DFT results

| crystal | space group | method | result |
|---|---|---|---|
| rubidium orthoborate | P2₁/c | r2SCAN | conventional cell volume (28 atoms) 537.9 Å³ |
| Cd₄SeS₃ | P4̄3m | PET-OMAD-S (machine-learned potential) | conventional cell volume 204.4 Å³; number of formula units Z 1; volume per atom 25.55 Å³ |
| Ca₂MgNi₂ | Immm | HSE06 | conventional cell volume (Z = 2) 211.2 Å³; volume per atom 21.12 Å³ |
| FePt₃ | I4/mmm | PBEsol | conventional cell volume (Z = 2) 114.5 Å³ |
| BaAl₂Zn₂ | I4/mmm | TM | conventional cell volume (10 atoms) 213.9 Å³ |
| LiLuTe2 | R-3m | LDA | conventional cell volume (hexagonal axes, 12 atoms) 309.4 Å³ |
| CuAl2-type Ta₂Ni | I4/mcm | EAM (force field) | conventional cell volume 185.2 Å³; number of atoms in the cell 12 |
| AuAgZnIn | F4̄3m | r2SCAN | conventional cell volume (16 atoms) 283.0 Å³ |
| In₃PAsSb | P3m1 | LDA | conventional cell volume 173.2 Å³; number of formula units Z 1 |
| iron monoxide | Cccm | r2SCAN+U | conventional cell volume (Z = 12) 293.8 Å³ |
| Ga₅Ge₂ | C2/m | r2SCAN | conventional cell volume (28 atoms) 642.6 Å³ |
| BaIrPdGa₂ | P4/nmm | r2SCAN | conventional cell volume (10 atoms) 205.9 Å³ |